Computed values

At the r2SCAN+rVV10 level, cubic CdSe (110)/CuGaTe2 (110) (remark: this method missed its lab check) shows a CBM of CdSe relative to CuGaTe2 of -0.94 eV. According to r2SCAN+rVV10 with HSE06 band edges, CuAlS2 (110)/cubic ZnS (110) (remark: this method missed its lab check) has a CBM of CuAlS2 relative to ZnS of 0.35 eV. At the r2SCAN+rVV10 with HSE06 band edges level, KPrO2 (10-14)/Cu3VS4 (100) (remark: 4f levels left out) shows a CBM of KPrO2 relative to Cu3VS4 of 2.27 eV. At the r2SCAN+rVV10 with dielectric-dependent hybrid r2SCAN band edges level, cubic ZnS (100)/AlP (100), coincidence cell 2 (remark: this method missed its lab check) shows a CBM of ZnS relative to AlP of 1.03 eV.